First-principles data

compound & space group & theory & result \\
\hline
Cu$_4$RuSc & F$\bar{4}$3m, cubic & r2SCAN & Sc 3d projected DOS at the Fermi level (states/eV per Sc atom) 0.80; Ru 4d projected DOS at the Fermi level (states/eV per Ru atom) 1.28; Cu 3d projected DOS at the Fermi level (states/eV per Cu atom) 0.13 \\
Cu2HgSiSTeSe2 & Cm & PET-OMat-S (machine-learned potential) & G$_H$ 23.56 GPa; Young's modulus E in the Hill approximation 62.08 GPa; largest normal-mode wavenumber at the simulation cell's Brillouin-zone center 434.5 1/cm; enthalpy of mixing ΔH$_{mix}$ from the Cm end members Cu$_2$HgSiSSe$_3$ and Cu$_2$HgSiSTe$_3$ 4.179 meV/atom; Poisson's ratio from the Hill-averaged bulk and shear moduli 0.318; isotropic aggregate V$_P$ 3.851 km/s \\